First-principles data

* W2Te3Se (Pm): r2SCAN+rVV10 ΔV_vac across the monolayer 0.41 eV, layer thickness between outermost atomic planes 3.94 Å, strain ε of the layer when freed from the bulk -0.2 %, layer-to-layer distance in the crystal 7.12 Å, min. interlayer contact length 3.80 Å